Crystal & Space group & Case & Theory & Remark & Result \\
\hline
CaSnB2O6 & R-3 & n-type carriers & r²SCAN + SOC & - & peak thermoelectric power factor per relaxation time at 300 K 3.7 ×10¹⁰ W/(m K² s); peak thermoelectric power factor per relaxation time at 600 K 10 ×10¹⁰ W/(m K² s); peak thermoelectric power factor per relaxation time at 900 K 19 ×10¹⁰ W/(m K² s) \\
ordered Ti0.125Zr0.875 & Immm & - & r2SCAN & - & E_f 0.1 eV/atom \\
Ca2AgCd & Fm-3m & - & PBEsol & without LO-TO splitting & top zone-centre optical mode 190 1/cm \\
Zn3MgSTeSe2 & Pmm2 & - & r2SCAN & - & mean electronic dielectric constant ε∞ 5.958; n_avg (long-wavelength limit, mean over directions) 2.441 \\
Cu2B2SSe3 & P1 & - & PET-OMat-S+D3(BJ) (machine-learned potential) & - & volume per atom 16 A^3/atom \\
Zn2BeMgSe4 & I-42m & - & MACE-MPA-0 (machine-learned potential) & - & E_f -0.9 eV/atom \\
VBeCs2S4 & Fddd & - & HSE06 & - & calculated Eg^dir 1.83 eV \\
Tl4InI5 & Immm & (010) surface, 6.9 Å film & r²SCAN+rVV10 & - & E_vac − E_VBM 5.1 eV \\
CaScTiPt2 & I-4m2 & - & r2SCAN & - & reflectivity at 450 nm 36 %; reflectivity at 550 nm 44 %; reflectivity at 633 nm 48 %; reflectivity at 650 nm 47 % \\
Ac4N2Se2O & Cm & - & HSE06 & doubtful: it includes the strain energy of another functional's geometry & E_f -2.0 eV/atom \\
GaN/In0.0625Al0.1875Ga0.75N heterojunction, strained to GaN (0001) & - & - & HSE06 + SOC & this method failed a lab check: barrier for holes & Ev(first layer) - Ev(second layer) 0.043 eV \\
Ga2Cu3La & P63/mmc & - & r2SCAN & - & electric field gradient Vzz at La -4.34 ×10²¹ V/m²; La quadrupolar asymmetry parameter ηQ 0.00; modulus of the lanthanum nuclear quadrupole coupling e²Qq/h 21.6 MHz; maximum lanthanum nuclear quadrupole resonance (NQR) frequency 4.63 MHz; electric field gradient Vzz at Ga 0.22 ×10²¹ V/m²; Ga quadrupolar asymmetry parameter ηQ 0.00 \\